Calculated properties

We ran r2SCAN on ZrPd₂Pt₅ (Fmmm, #69) and found that its interband contribution to ε2 at 0.5 eV is 97, its interband contribution to ε2 at 0.75 eV is 69, its interband contribution to ε2 at 1 eV is 59, its interband contribution to ε2 at 1.25 eV is 53, its interband contribution to ε2 at 1.5 eV is 45 and its interband contribution to ε2 at 2 eV is 29.
When BaTiF₆ (barium hexafluorotitanate) (R3̄m, #166) is calculated with r2SCAN+U+rVV10, the average volume per atom is 14.1 Å^3/atom.
We ran r2SCAN on La₂MgIn₅ (I4/mmm, #139) and found that its hyperbolic bandwidth is 0.00 eV and its mean interband ε″ (800–2500 nm) is 42.
We ran r2SCAN on V_Pd⁰ (site 1 of 5) in ZrPd₁₄Sn (P4/mmm, #123) (cell size N_atoms = 32) and found that its average outward displacement of the defect's nearest neighbors is -0.029 Å and its greatest distance moved by any host atom is 0.038 Å.
When CaTi(SO₄)₃ (R3c, #161) is calculated with r2SCAN, the maximum longitudinal piezoelectric stress coefficient is 0.32 C m⁻², the piezoelectric coefficient d33 maximized over crystal orientation is 4.5 pC/N, the maximum shear piezoelectric charge constant is 6.2 pC/N, the magnitude of the hydrostatic piezoelectric coefficient dh is 2.8 pC/N, the effective g33 along the optimum direction is 36.9 mV m/N and the largest squared thickness coupling factor is 0.8 %.
We ran r2SCAN on Cu7O3 (P4/mmm) and found that its calculated electronic band gap is 0.00 eV.
When Bi₂SeS₂ (R3̄m, #166) is calculated with r2SCAN+rVV10, the 1D u_rms(Bi) at 298 K is 0.109 Å, the 1D u_rms(Se) at 298 K is 0.104 Å and the 1D u_rms(S) at 298 K is 0.110 Å.
We ran r2SCAN on Ca₂Sc₂Si₂O (I4/mmm, #139) and found that its worst-axis ρ0λ is 162 ×10⁻¹⁶ Ω m².
When Ni7Zn2Ga3 (Fmmm) is calculated with r2SCAN, the unscreened Drude plasma energy is 4.98 eV, the lowest of the three principal unscreened plasma energies is 3.80 eV, the first (lowest) plasmon energy is 16.34 eV, the plasmonic figure of merit −ε′/ε″ at 633 nm is 0.56, the percentage of solar radiation absorbed by an opaque slab is 38 % and the visible light transmittance of a 10 nm film is 35 %.
When Sr₂BN₂F (Pnma, #62) is calculated with an estimate of Ce³⁺'s light (r2SCAN+U ΔSCF and a learned potential's force constants, scaled to measurement), the estimated Eem (Ce³⁺, 5d→4f) is 2.31 eV.
We ran HSE06 on RbPd(SO₄)₂ (P1̄, #2) and found that its magnitude of the largest Pd magnetic moment within atomic spheres is 0.44 μ_B.
When Ga₂Sn₂O₅ (C2/c, #15) is calculated with r2SCAN+rVV10, the average volume per atom is 13.8 Å^3/atom.
We ran PBEsol on Ru₂RhNi₂Ga₅ (R3̄m, #166) (lattice parameters set to Ru₂RhNi₂Al₅ values) and found that its electronic DOS in a window of about ±0.2 eV centered on the Fermi energy is 0.412 states/eV per atom.
When holes in Sr2AgCuSe2F2 (P-4m2) is calculated with r2SCAN + spin-orbit coupling, the (PF/τ)_max (300 K) is 11 ×10¹⁰ W/(m K² s), the (PF/τ)_max (600 K) is 25 ×10¹⁰ W/(m K² s) and the (PF/τ)_max (900 K) is 33 ×10¹⁰ W/(m K² s).
When PbSn₃Te₄ (Pm3̄m, #221) is calculated with HSE06 + spin-orbit coupling, the undoped conductivity σ divided by scattering time τ at 300 K is 4.1 ×10¹⁸ per Ω m s, the undoped conductivity σ divided by scattering time τ at 600 K is 5.5 ×10¹⁸ per Ω m s and the undoped conductivity σ divided by scattering time τ at 900 K is 8.0 ×10¹⁸ per Ω m s.
When Pdᵢ in B-tantalum pentoxide is calculated with r2SCAN with HSE06 band edges (remark: further charges may be stable), the no-phonon line energy for electron trapping by the defect in charge state +3 is 2.54 eV, the relaxation energy for electron capture in charge state +3 is 1.08 eV, the mean phonon energy Eph for capture of an electron by the +3 charge state is 55 meV, the lower limit on the Huang–Rhys factor for electron capture by a center of charge +3 is 19.7, the classical electron capture barrier ΔEb (initial charge +3) is 0.50 eV and the photoluminescence peak energy for radiative recombination of a conduction-band electron with the defect in charge state +3 is 1.46 eV.
When Na2HfS3 (C2/m) is calculated with HSE06, the ΔEf is -1.63 eV/atom.
We ran r2SCAN on Cd₂B₂O₅ (cadmium pyroborate) (P1̄, #2) and found that its electron effective mass for density of states calculations is 0.44 mₑ, its effective density of states for electrons at T = 300 K is 7.3e+18 cm^-3, its gap to the next-higher conduction band is 1.77 eV, its mh is 5.0 mₑ, its density of states effective mass of holes is 10 mₑ and its Nv at 300 K is 8.3e+20 cm^-3.
When holes in NaZn₄As₃ (R3̄m, #166) is calculated with r2SCAN + spin-orbit coupling (remark: The undoped crystal's own electrons and holes change the coefficient by 10 μV/K or more up to 10¹⁹ per cm³ at 600 K and up to 10²⁰ at 900 K, and the second set's often at heavier doping and lower temperature too. Those values, of which some even have their sign reversed, hang on the gap, and on giving electrons and holes the same relaxation time. r2SCAN usually makes a gap too narrow. HSE06 gives these bands a gap of 0.66 eV), the thermopower at 300 K for a doping level of 1e+18 cm⁻³ is 358 μV/K, the thermopower at 300 K for a doping level of 1e+19 cm⁻³ is 187 μV/K, the thermopower at 300 K for a doping level of 1e+20 cm⁻³ is 90 μV/K and the thermopower at 300 K for a doping level of 1e+21 cm⁻³ is 23 μV/K.
We ran WC on ZrTa₄Mo (Amm2, #38) (biaxially strained by +3% in the (010) plane) and found that its calculated electronic band gap is 0.00 eV.
We ran r2SCAN+rVV10 on CaTiS₃ (calcium titanium sulfide) (Pm3̄m, #221) and found that its electronic DOS in a window of about ±0.2 eV centered on the Fermi energy is 0.228 states/eV per atom.
We ran r2SCAN+SOC on orthorhombic cadmium stannate and found that its calculated electronic band gap is 1.13 eV.
When EuAg₂Zn₃ (P6/mmm, #191) is calculated with r2SCAN, the shortest Ag–Zn distance is 2.72 Å and the shortest Eu–Ag distance is 3.14 Å.
When Y₁₀Ge₃As₃ (P6̄2m, #189) is calculated with r2SCAN, the N(EF) is 0.57 per eV per atom.